crystal & space group & case & theory & remark & result \\
\hline
Ba3CdNb2O9 & P-3c1 & - & DFT (r2SCAN) & - & calculated density 6.49 g/cc; decomposition energy ΔE$_{d}$ (compound minus competing phases) -40 meV/atom; cohesive energy per atom 6.01 eV atom⁻¹ \\
tetragonal As1 Au1 Cu2 Se4 & I-42m & - & DFT (r2SCAN) & - & resistivity × MFP, worst axis 100 ×10⁻¹⁶ Ω m² \\
NbTa3Co7Cu & P3m1 & +4.5% shear strain between [1-100] and [0001] & DFT (r2SCAN) & - & net spin moment 0.8 μB/atom \\
In3Al2P4Bi & R3m & - & DFT (PBEsol) & - & lowest optical phonon frequency at Γ (imaginary shown as negative) 30.56 cm⁻¹; average lattice thermal conductivity at 300 K 14.47 W m-1 K-1; κ$_{L}$ (⊥ c, 300 K) 17.92 W m-1 K-1; orientation-averaged phonon thermal conductivity at 300 K for isotopically pure material 14.51 W m-1 K-1 \\
Pd9Al2Bi & P4/mmm & - & DFT (r2SCAN) & - & PDOS(E$_{F}$) of palladium 4d orbitals per eV per atom of Pd 0.64; PDOS(E$_{F}$) of aluminum 3p orbitals per eV per atom of Al 0.16; PDOS(E$_{F}$) of bismuth 6s orbitals per eV per atom of Bi 0.020; PDOS(E$_{F}$) of bismuth 6p orbitals per eV per atom of Bi 0.27 \\
triclinic Ca1 Mn2 O14 P4 & P1 & - & r2SCAN+U & - & incompressibility 64 GPa \\
orthorhombic B4 Mn1 O7 & Cmcm & - & r2SCAN+U and HSE06 & - & high-frequency dielectric constant 3.08; ε$_{ion}$ 5.16; optical refractive index 1.75; optical anisotropy Δn 0.033; sub-gap reflectivity R 0.075; electronic dipole polarizability 9.17 Å³ per formula unit \\
MgSb2F12 & C2 & - & hybrid DFT (HSE06) & - & calculated monolayer band gap 7.09 eV \\
zircon-type YPO$_{4}$ & - & S-for-O substitution (S$_\text{O}$), in the growth limit that most favours this defect & r2SCAN with HSE06 band edges & further charges may be stable & ΔE$_{f}$(q = -2) with the Fermi energy at the VBM 14.34 eV \\
Ag2CrGaF8 & Cmmm & - & SCAN0 & - & calculated widest DOS gap near the Fermi level E$_{F}$ 5.036 eV; calculated energy gap between occupied and unoccupied states 5.036 eV; largest atomic spin magnetic moment 2.877 μB \\
La2AgAuGe2 & P3m1 & - & DFT (r2SCAN) & - & ε$_{2}$ at 0.5 eV excluding the intraband (Drude) term 4.0; ε$_{2}$ at 0.75 eV excluding the intraband (Drude) term 5.3; ε$_{2}$ at 1 eV excluding the intraband (Drude) term 7.3; ε$_{2}$ at 1.25 eV excluding the intraband (Drude) term 47; ε$_{2}$ at 1.5 eV excluding the intraband (Drude) term 40; ε$_{2}$ at 2 eV excluding the intraband (Drude) term 17 \\
monoclinic Al1 O4 Ta1 & C2/m & electrons as charge carriers & r2SCAN with spin–orbit coupling & - & maximum power factor per unit relaxation time (PF/τ) at 300 K 12 ×10¹⁰ W/(m K² s); maximum power factor per unit relaxation time (PF/τ) at 600 K 24 ×10¹⁰ W/(m K² s); maximum power factor per unit relaxation time (PF/τ) at 900 K 33 ×10¹⁰ W/(m K² s) \\
Cs4RbAu2H & C2/m & - & DFT (r2SCAN) & - & E$_{form}$ -0.2 eV atom⁻¹ \\
rhombohedral Cr5 Fe3 Mn3 Si5 & R3m & - & DFT (PBEsol) & doubtful & net spin moment 0.0 μB/atom \\
hexagonal C1 Si1 Ti2 & P6$_{3}$/mmc & - & HISS & - & lowest optical phonon frequency at Γ (imaginary shown as negative) 128.0 cm⁻¹ \\
tetragonal Ba2 Lu2 O5 & P4/mmm & - & DFT (PBEsol) & - & lowest optical phonon frequency at Γ (imaginary shown as negative) -34.33 cm⁻¹; average ε$_{∞}$ 4.445; static refractive index n(0) averaged over directions 2.108; n$_{e}$ − n$_{o}$ 0.033 \\